r2SCAN gives BeMn6Nb6Si3As2 [P-6, no. 174] a net magnetization of 0.00 μ_B/atom.
r2SCAN + spin-orbit coupling gives ordered Rb0.4Li0.6Cl [Immm, no. 71] a spin-orbit-induced spin splitting in the valence band of 0.00 meV, a k-linear spin-splitting coefficient of the valence band of 0.00 eV Å, a spin-splitting energy ΔE (CB) of 0.00 meV and a k-linear conduction-band spin-splitting coefficient of 0.00 eV Å.
r2SCAN+rVV10 predicts that BaAsN [C2/m, no. 12] has an abs. cross section per particle volume (small sphere in water, 400–700 nm) of 11 μm²/μm³ and an abs. cross section per particle volume (small sphere in water, 700–1350 nm) of 6.0 μm²/μm³.
PBEsol predicts that In2GaZnAu4Ba2 [C222, no. 21] has a lowest ω_opt(Γ) (< 0 if imaginary) of 21.59 cm⁻¹.